First-principles data

B3 AlSb (110) on top of chalcopyrite CuAlTe<sub>2</sub> (110) | r2SCAN+rVV10 with dielectric-dependent hybrid r2SCAN band edges (remark: this method missed its lab check) | conduction offset (film less substrate) -0.25 eV